Simulation summary

We ran GGA-PBEsol on V<sub>4</sub>NiPd (#65) and found that its unit cell volume (12 atoms) is 152.3 Å³ and its volume per atom is 12.69 Å³.

We ran r²SCAN on rutile TiO<sub>2</sub> (#136) and found that its unit cell volume is 62.41 Å³ and its number of formula units Z is 2.